First-principles data

1. ordered Ta0.25Nb0.75C in Cmmm, orthorhombic: r²SCAN shear modulus 219 GPa, Young's modulus 536 GPa, Poisson ratio 0.22, calculated density 9.39 g/cm3, bulk modulus 319 GPa, A_U 0.21
2. Sc4ZnAl3 in R-3m: r²SCAN shear modulus 48 GPa, Young's modulus 121 GPa
3. Rb2K12Se7 in P-6: r²SCAN shear modulus 7 GPa, Young's modulus 19 GPa
4. ZnCuRh6 in C2/m, monoclinic: r²SCAN shear modulus 106 GPa, Young's modulus 278 GPa, Poisson ratio 0.31, calculated density 11.6 g/cm3, bulk modulus 243 GPa, A_U 0.56
5. MoWCrO6 in P-31c, trigonal: r2SCAN+U shear modulus 101 GPa, Young's modulus 258 GPa, Poisson ratio 0.28, calculated density 7.11 g/cm3, bulk modulus 191 GPa, A_U 0.53
6. ScRh2In in P4/mmm: r²SCAN shear modulus 72.1 GPa, Young's modulus 189 GPa, Poisson ratio 0.31, calculated density 9.31 g/cm3, bulk modulus 164 GPa, A_U 0.36
7. AlAgCuZr in F-43m, cubic: r²SCAN shear modulus 35.8 GPa, Young's modulus 98.5 GPa, Poisson ratio 0.38, calculated density 7.28 g/cm3, bulk modulus 132 GPa, A_U 1.8
8. Tm2SrS4 in Pnma, orthorhombic: r²SCAN shear modulus 38 GPa, Young's modulus 96 GPa
9. TiCo2Zn in Fm-3m: r²SCAN shear modulus 86.8 GPa, Young's modulus 218 GPa, Poisson ratio 0.25, calculated density 7.86 g/cm3, bulk modulus 147 GPa, A_U 0.49
10. MnP-type NiSi: r²SCAN shear modulus 92 GPa, Young's modulus 236 GPa; vs lab value: NiSi (Pnma): Young's modulus 132 GPa (average for polycrystalline thin film)
11. Ba2Mg2As3 in C2/m: r2SCAN+rVV10 shear modulus 31.7 GPa, Young's modulus 77.6 GPa, Poisson ratio 0.22, calculated density 4.58 g/cm3, bulk modulus 46.5 GPa, A_U 0.12
12. CoTi2Zr in Cmcm, orthorhombic: GGA-PBEsol shear modulus 39 GPa, Young's modulus 106 GPa
13. ZrSrSi3O9 in P-6c2, hexagonal: r²SCAN shear modulus 51.5 GPa, Young's modulus 134 GPa, Poisson ratio 0.30, calculated density 3.52 g/cm3, bulk modulus 110 GPa, A_U 0.03
14. Rb2Be(SO4)2·2H2O in P21/c, monoclinic: r²SCAN shear modulus 13.1 GPa, Young's modulus 34.0 GPa, Poisson ratio 0.30, calculated density 2.72 g/cm3, bulk modulus 27.9 GPa, A_U 0.65; vs lab value: density 2.722 g/cm³ (calculated from X-ray cell)
15. Al3Pd3Y2Ca in Amm2, orthorhombic: r²SCAN shear modulus 28.8 GPa, Young's modulus 78.0 GPa, Poisson ratio 0.35, calculated density 5.71 g/cm3, bulk modulus 87.9 GPa, A_U 1.7
16. Ti3CrTe8 in R-3m, rhombohedral: r2SCAN+rVV10 shear modulus 13.2 GPa, Young's modulus 34.3 GPa, Poisson ratio 0.30, calculated density 6.03 g/cm3, bulk modulus 26.8 GPa, A_U 2.0
17. C12H18Mn3N4O18 in P-1: r2SCAN+U+rVV10 shear modulus 16.8 GPa, Young's modulus 43.6 GPa, Poisson ratio 0.30, calculated density 2.22 g/cm3, bulk modulus 29.3 GPa, A_U 3.8
18. Hf2TaGe6 in C222: r²SCAN shear modulus 106 GPa, Young's modulus 253 GPa, Poisson ratio 0.20, calculated density 10.6 g/cm3, bulk modulus 138 GPa, A_U 0.15
19. Cr3Mg2YS8 in R-3m, rhombohedral: r²SCAN shear modulus 31 GPa, Young's modulus 83 GPa
20. Ni2Co in P-3m1, trigonal: r²SCAN shear modulus 104 GPa, Young's modulus 270 GPa, Poisson ratio 0.30, calculated density 9.23 g/cm3, bulk modulus 220 GPa, A_U 1.3
21. Ca2PdAu3Al4 in P-4m2: r²SCAN shear modulus 23.5 GPa, Young's modulus 64.7 GPa, Poisson ratio 0.38, calculated density 7.44 g/cm3, bulk modulus 86.8 GPa, A_U 1.6
22. ScTi2Pt2In3 in Amm2: r²SCAN shear modulus 56.1 GPa, Young's modulus 146 GPa, Poisson ratio 0.30, calculated density 9.66 g/cm3, bulk modulus 121 GPa, A_U 0.16
23. A-site-ordered Mn2PrBaO6: r2SCAN+U shear modulus 106 GPa, Young's modulus 265 GPa, Poisson ratio 0.25, calculated density 6.77 g/cm3, bulk modulus 177 GPa, A_U 0.09
24. Ca8Zn2Al in Immm: r²SCAN shear modulus 11.8 GPa, Young's modulus 30.5 GPa, Poisson ratio 0.29, calculated density 2.29 g/cm3, bulk modulus 24.4 GPa